{"formula": "SrIn2Bi", "sg": "Pmmn", "case": "(100) surface, 9.7 Å film", "xc": "r2SCAN+SOC", "near-Fermi-level density of states (DOS, window half-width ≈ 0.2 eV) [states/eV per atom]": 0.359}
{"formula": "cubic Bi4Ti3O12", "sg": "I-43d, cubic", "xc": "r2SCAN meta-GGA", "shear modulus [GPa]": 31, "tensile modulus [GPa]": 75}
{"formula": "tetragonal Na4USe5", "sg": "I4/m, tetragonal", "xc": "r2SCAN shifted to the HSE06 gap + SOC", "RI (long-wavelength limit)": 2.64, "optical dielectric constant": 6.95, "589 nm refractive index": 2.73, "zero-frequency electronic birefringence Δn(0)": 0.117, "589 nm birefringence": 1.279, "E_onset (direct absorption, α = 1/μm) [eV]": 1.48}
{"formula": "hexagonal BaMg2", "sg": "P6_3/mmc, hexagonal", "case": "(10-10) surface plane, slab thickness = 11.3 Å", "xc": "N12", "near-Fermi-level density of states (DOS, window half-width ≈ 0.2 eV) [states/eV per atom]": 0.969}
{"formula": "AgCu2SbS4", "sg": "I-42m", "case": "Cu on Sb's site", "xc": "r2SCAN with HSE06 band edges", "remark": "further charges may be stable", "N_unpaired (q = 0)": 2, "N_unpaired (q = -1)": 1}
{"formula": "monoclinic Ti2BC", "sg": "P2_1/m, monoclinic", "xc": "r2SCAN meta-GGA", "B_0 [GPa]": 204}
{"formula": "tetragonal Ag2CdGeS4", "sg": "I-42m, tetragonal", "case": "mobile electrons", "xc": "r2SCAN + SOC", "S at carrier concentration 1e+18 cm⁻³ and T = 900 K [μV/K]": -407, "S at carrier concentration 1e+19 cm⁻³ and T = 900 K [μV/K]": -227, "S at carrier concentration 1e+20 cm⁻³ and T = 900 K [μV/K]": -86}
{"formula": "rhombohedral LaBiO3", "sg": "R3c, rhombohedral", "case": "hole carriers", "xc": "r2SCAN + SOC", "S at carrier concentration 1e+18 cm⁻³ and T = 600 K [μV/K]": 830, "S at carrier concentration 1e+19 cm⁻³ and T = 600 K [μV/K]": 631, "S at carrier concentration 1e+20 cm⁻³ and T = 600 K [μV/K]": 433, "S at carrier concentration 1e+21 cm⁻³ and T = 600 K [μV/K]": 238}
{"formula": "BaMgGa2", "sg": "Pnma", "xc": "r2SCAN meta-GGA", "mean Bader atomic volume of barium [Å^3]": 29.6, "mean Bader atomic volume of magnesium [Å^3]": 10.3, "mean Bader atomic volume of gallium [Å^3]": 34.5}
{"formula": "orthorhombic NbPtB", "sg": "Cmcm, orthorhombic", "xc": "r2SCAN meta-GGA", "shear modulus [GPa]": 134, "tensile modulus [GPa]": 346, "ν": 0.29, "crystal density [g/cm^3]": 13.1, "B [GPa]": 273, "A^U": 1.3}
{"formula": "trigonal Sc15W8Ru24N12", "sg": "P-3, trigonal", "case": "(0001) surface plane", "xc": "r2SCAN meta-GGA", "surface energy σ [J/m^2]": 1.93}
{"formula": "ilmenite-type MgGeO3", "case": "Co on the Mg site, 12.5% Co substitution", "xc": "r2SCAN meta-GGA", "total magnetic moment per cell [μB]": 3, "maximum site-projected spin moment [μB]": 2.608}
{"formula": "Bi (0001) on an Al2O3 (100) (β-gallia structure) substrate", "xc": "r2SCAN+rVV10", "remark": "this method failed a lab check: a work of adhesion's change between two substrates", "separation work [J/m^2]": 0.29, "work of adhesion (capped at twice the metal surface energy) [J/m^2]": 0.29}
{"formula": "tetragonal VPd6Zn", "sg": "P4/mmm, tetragonal", "xc": "r2SCAN meta-GGA", "highest spin moment in any atom-centred sphere [μB]": 1.28}
{"formula": "tetragonal InGeMoO6", "sg": "P4_2nm, tetragonal", "xc": "r2SCAN+U", "average spin moment per Mo atom including induced moments [μB]": 1}
{"formula": "cubic TiVMoCu", "sg": "F-43m, cubic", "xc": "DFT (PBEsol)", "wavenumber of the lowest-lying optical phonon at the Brillouin zone centre (negative if imaginary) [cm⁻¹]": 191.3, "λ": 0.677, "conduction-electron mean free path at 300 K [nm]": 2.368}
{"formula": "Lu2ZnO4", "sg": "Fd-3m", "xc": "r2SCAN meta-GGA", "net magnetic moment μ [μB/atom]": 0.00}
{"formula": "C13H19ClO4", "sg": "P21", "xc": "r2SCAN+rVV10", "calculated smallest direct band-gap energy E_g,dir [eV]": 4.59}
{"formula": "cubic ZnAl2O4 (100) with a tetragonal ZrS (001) overlayer", "xc": "r2SCAN+rVV10 with HSE06 band edges", "remark": "this method failed a lab check: a barrier's change between two metals on one substrate", "φ_Bn [eV]": 1.34, "φ_Bp [eV]": 4.70}
{"formula": "orthorhombic Li4AsF", "sg": "Cmc2_1, orthorhombic", "xc": "r2SCAN shifted to the HSE06 gap", "RI (long-wavelength limit)": 2.29, "optical dielectric constant": 5.26, "589 nm refractive index": 2.47, "zero-frequency electronic birefringence Δn(0)": 0.048, "589 nm birefringence": 0.070, "Abbe coefficient": 9.4}
{"formula": "Pa2Ni8CuSi", "sg": "Pmmm", "xc": "r2SCAN meta-GGA", "shear modulus [GPa]": 76, "tensile modulus [GPa]": 201}
{"formula": "La2IrZn5", "sg": "Cmcm", "xc": "r2SCAN meta-GGA", "unscreened Drude plasma energy [eV]": 3.15, "minimum unscreened plasma energy over polarizations [eV]": 2.45, "lowest volume plasmon energy E_p [eV]": 12.71, "plasmonic figure of merit −ε′/ε″ at 633 nm": 0.48, "solar absorptance of an opaque sample [%]": 33, "luminous transmittance T_lum for a 10 nm thin film [%]": 27}
{"formula": "glassy Zr0.3333O0.6667", "case": "C on the O site, avg. over sites", "xc": "HSE06 hybrid DFT", "remark": "this method missed its lab check; a learned potential made the glass; only 1 of 6 sites gave a value", "0 → -1 charge transition level above the valence band top, atoms fixed in the relaxed structure of charge state 0 [eV]": 5.47, "E_CBM − ε_vert(0→-1) [eV]": -0.12}
{"formula": "RbEuPO4", "sg": "Pnma", "xc": "r2SCAN meta-GGA", "EFG tensor eigenvalue V_zz for Rb [×10²¹ V/m²]": 2.80, "quadrupole asymmetry parameter for rubidium": 0.18, "absolute value of eQV_zz/h at the rubidium nucleus [MHz]": 9.05, "frequency of the uppermost Rb NQR line [MHz]": 4.55, "EFG tensor eigenvalue V_zz for Eu [×10²¹ V/m²]": -12.0, "quadrupole asymmetry parameter for europium": 0.57}
{"formula": "hexagonal KZn4SbO7", "sg": "P6_3mc, hexagonal", "case": "at 600 kelvin", "xc": "r2SCAN meta-GGA", "phonon frequency at 50% of cumulative κ_lat (grain size 100 nm) [cm⁻¹]": 69, "phonon frequency at 90% of cumulative κ_lat (grain size 100 nm) [cm⁻¹]": 162}
{"formula": "tetragonal BaCuAuP", "sg": "P4/nmm, tetragonal", "xc": "r2SCAN meta-GGA", "minimum copper–phosphorus bond distance d_min [Å]": 2.37, "shortest Au–Au bond length [Å]": 2.80, "minimum barium–phosphorus bond distance d_min [Å]": 3.21}
{"formula": "cubic Xe (110)/tetragonal ZnSnAs2 (110) interface", "xc": "r2SCAN+rVV10", "ideal work of separation (W_sep) [J/m^2]": 0.206, "minimum interfacial distance [Å]": 3.63, "dipole potential step across the interface [eV]": -0.451}
{"formula": "cubic HfZrRuIr", "sg": "F-43m, cubic", "xc": "r2SCAN meta-GGA", "elastic stiffness C11 [GPa]": 252, "elastic stiffness C12 [GPa]": 169, "elastic stiffness C44 [GPa]": 74.7}
{"formula": "Fe3Rh5Si2", "sg": "R-3m", "xc": "r2SCAN meta-GGA", "cell volume per atom [Å³ per atom]": 13.0}
{"formula": "Ba3Sn4Bi4", "sg": "Immm", "xc": "r2SCAN+rVV10", "electronic density of states at the Fermi level N(E_F) [per eV per atom]": 0.37}
{"formula": "orthorhombic SrAg2", "sg": "Imma, orthorhombic", "xc": "r2SCAN meta-GGA", "one-dimensional rms displacement of Sr atoms at 298 K [Å]": 0.116, "one-dimensional rms displacement of Ag atoms at 298 K [Å]": 0.125}
{"formula": "tetragonal CaPbF4", "sg": "P4/mmm, tetragonal", "xc": "HSE06 hybrid DFT", "calculated bandgap [eV]": 5.83}